First-principles data

Task: estimate the r2SCAN result for Ni2RuAl3 [P4/mmm].
Answer: size of the Ru NMR quadrupolar coupling C_Q 55.2 MHz and max. NQR freq. (Ru) 16.6 MHz

Task: estimate the r2SCAN result for CdLa₃O [Pm3̄m] (+1% uniaxial strain along [110]).
Answer: minimum optical phonon frequency ω_min at the Γ point (imaginary modes negative) 63.27 1/cm

Task: estimate the SevenNet-l3i5 (machine-learned potential) result for Fe₆GaGe [P6̄m2].
Answer: ΔH_f -0.17 eV/atom

Q: What does r2SCAN with spin–orbit coupling give for CoPd₈Zn₂ [C2/m]?
A: The Co orbital magnetic moment (spin quantization axis along b) is 0.073 μ_B.

Q: What does r2SCAN give for K₄MgH₆ [P4/mnc]?
A: The E_hull is 58 meV atom⁻¹, the cohesive energy (E_coh) is 2.01 eV/atom and the density ρ is 1.45 g/cc.

Task: estimate the r2SCAN+rVV10 with HSE06 band edges result for a beryllium vacancy in Cd₃BeSe₄ [P4̄3m] (in the growth that favours it most).
Answer: energy of formation for net charge -2 with the electron chemical potential at the VBM 3.36 eV

Q: What does r2SCAN give for largely disordered AuZr on top of amorphous ZrO₂, with 7 O/nm² at the interface (remark: a learned potential made the glass)?
A: The workfunction of the detached gate metal is 4.622 eV.

Q: What does r2SCAN give for WC-type tungsten mononitride?
A: The relative change in cell parameter a (%) for a relative volume change of 1% is 0.38 and the Δc/c (%) per 1% ΔV/V is 0.25.

Task: estimate the r2SCAN result for LaAu₂ZnGa₂ [P3̄m1].
Answer: hyperbolic bandwidth 0.00 eV and mean interband ε″ (800–2500 nm) 36

Q: What does r2SCAN give for SrZrSi2O7 [P21/c]?
A: The wavenumber of the most intense infrared band is 944 1/cm, the highest infrared intensity among the vibrational modes is 1891 km/mol, the total IR intensity is 10208 km/mol and the highest polar LO phonon frequency is 1118 1/cm.

Task: estimate the r2SCAN result for ScNi₂Si₂ [I4/mmm].
Answer: ρλ along the c-axis 6.518 10⁻¹⁶ Ω m²

Q: What does r2SCAN+rVV10 give for LiUO₂(PO₄)·4H₂O [P4/n]?
A: The mass-specific isochoric heat capacity at 298 K is 0.651 J/g·K.

Q: What does r2SCAN give for migration of the tin interstitial in 4H-silicon carbide (doubly positive)?
A: The migration energy barrier E_m parallel to the (0 0 1) plane is 3.59 eV and the three-dimensional diffusion barrier (upper limit) is 3.65 eV.

Task: estimate the HSE06 result for CaYPt₂ [P4/mmm] (-1.5% uniaxial strain along [001]).
Answer: V/N 21.3 A^3/atom

Task: estimate the r2SCAN result for PbSi₄C [Imm2].
Answer: minimum optical phonon frequency ω_min at the Γ point (imaginary modes negative) 75.93 1/cm

Q: What does r2SCAN give for Zn₄P₆N₁₂Se(100) surface [I4̄3m] (terminated by a half layer of P over 2 Zn)?
A: The surface energy is 2.11 J/m^2.

Q: What does HSE06 give for migration of the aluminum interstitial in zincblende zinc sulfide (triply positive) (remark: In r2SCAN a form with the displaced host atom further from the guest, or the host further rearranged, lies up to 0.3 eV below the lowest compact form; this method missed its lab check)?
A: The E_m (3D) is 1.72 eV.

Task: estimate the r2SCAN result for B₆P₅As [Cm] (+2.25% shear strain between [001] and [010]).
Answer: calculated energy band gap 1.16 eV

Task: estimate the r2SCAN result for La₃VN₅ [I4/mcm] (remark: metallic, and in good metals electrons carry most of the heat).
Answer: B/G ratio 2.26, longitudinal wave velocity 5.64 km/s, transverse sound velocity 2.98 km/s, average speed of sound 3.33 km/s, θ_D 401 K and minimum lattice thermal conductivity κ_min 1.1 W/m-K

Q: What does r2SCAN with spin–orbit coupling give for valence-band holes in spinel Y₂MgS₄?
A: The (PF/τ)_max (300 K) is 13 ×10¹⁰ W/(m K² s), the (PF/τ)_max (600 K) is 34 ×10¹⁰ W/(m K² s) and the (PF/τ)_max (900 K) is 48 ×10¹⁰ W/(m K² s).

Task: estimate the r2SCAN result for BaZn2 [C2/m].
Answer: imaginary part of the dielectric constant due to interband transitions at 3 eV 11 and imaginary part of the dielectric constant due to interband transitions at 5 eV 3.2

Task: estimate the r2SCAN result for ScNbCu [P4/nmm].
Answer: intraband plasma frequency 4.11 eV, root-mean-square Fermi velocity 4.05 ×10⁵ m/s, figure of merit ρ_0λ 12.5 ×10⁻¹⁶ Ω m², minimum plasma frequency 3.35 eV, Drude plasma energy (maximum over directions) 4.45 eV and figure of merit ρλ along the optimal transport axis 10.3 ×10⁻¹⁶ Ω m²

Q: What does r2SCAN give for Y₂TiIr₃ [P6₃/mmc]?
A: The ħω_p (intraband, unscreened) is 2.86 eV, the smallest eigenvalue of the unscreened plasma frequency tensor is 2.03 eV, the lowest plasmon energy ħω_pl is 12.94 eV, the absorptance averaged over the solar spectrum in the opaque limit is 44 %, the visible transmittance T_vis at a film thickness of 10 nm is 21 % and the hyperbolic bandwidth is 0.00 eV.

Task: estimate the r2SCAN result for Pd2Pt5Sb [Pbam].
Answer: calculated band gap with SOC 0.00 eV

Q: What does r2SCAN give for Ta₂CoB₂ [Immm]?
A: The imaginary part of the dielectric constant due to interband transitions at 3 eV is 14 and the imaginary part of the dielectric constant due to interband transitions at 5 eV is 11.

Task: estimate the MACE-MPA-0 (machine-learned potential) result for Fe₂Co₃Ge [P3̄m1] (-3% uniaxial strain along [0001]).
Answer: V/N 11.5 A^3/atom

Task: estimate the PET-MAD-S 1.6 (machine-learned potential) result for PtGeS [P213].
Answer: V/N 17.3 A^3/atom

Q: What does r2SCAN give for TaNiB [Cmcm]?
A: The shear modulus μ is 165 GPa, the tensile modulus is 411 GPa, the Poisson's ratio ν is 0.25, the density ρ is 12.6 g/cc, the K is 273 GPa and the universal elastic anisotropy index is 0.37.

Q: What does HSE06 give for the (110) surface of Dy3GaS6 [Cmc21] (ending in S over Dy, S and S, from the bulk band edges) (remark: 4f levels left out)?
A: The surface EA is 3.39 eV.

Q: What does r2SCAN give for Zr₂AsN(110) surface [P4/mmm] (7.6 Å film)?
A: The mean NN distance is 2.350 Å, the separation of the film's two opposite outermost atomic planes is 6.203 Å and the closest atom–atom distance is 2.122 Å.

Task: estimate the r2SCAN result for Cu₃Al [P4/mmm].
Answer: R at λ = 450 nm 42 %, R at λ = 550 nm 70 %, R at λ = 633 nm 84 % and R at λ = 650 nm 85 %

Task: estimate the r2SCAN result for LiMnTiO₄(110) surface [P4₃22].
Answer: surface energy 0.82 J/m^2